First-principles data

crystal	symmetry	method	result
MnRu	Amm2, #38	vdW-DF-C09	unit cell volume (4 atoms) 48.20 Å³
Rh2Ni12CuAg	Cmmm	PBEsol	volume of the conventional unit cell (32 atoms) 362.0 Å³; volume per atom 11.31 Å³
CaPt2GaSn	P4/nmm	r2SCAN	cell volume V 204.7 Å³; number of formula units Z 2
InSbS4	P2/m, #10	rVV10	volume of the conventional unit cell 140.4 Å³; number of atoms in the cell 6; volume per atom 23.40 Å³
BeZnSnSiAs4	I-4, #82	r2SCAN	volume of the unit cell (Z = 2) 351.4 Å³
Fe2RhPd	I4/mmm	r2SCAN	cell volume V 108.6 Å³; number of atoms in the cell 8
CaBAsO5	P21/c	r2SCAN	cell volume V (32 atoms) 363.8 Å³
Bi8SeS5Te6	Pm, #6	r2SCAN+D3(BJ)	cell volume V 610.8 Å³; number of formula units Z 1